Simulation summary

r²SCAN+U predicts that wurtzite CoO in P63mc has a wavenumber of the softest optical mode at Γ across the two spin configurations of 87 1/cm and a spin-phonon frequency shift Δω at Γ of 19 1/cm.

r²SCAN+U gives rhombohedral double perovskite lanthanum nickel manganite a wavenumber of the softest optical mode at Γ across the two spin configurations of 44 1/cm and a spin-phonon frequency shift Δω at Γ of 16 1/cm.